Computed values

1. LuAlTa2O8 [P2/m]: HSE06 unit cell volume (Z = 1) 138.3 Å³
2. AlGaN2 [Pmc21]: vdW-DF3-opt2 unit cell volume (8 atoms) 88.54 Å³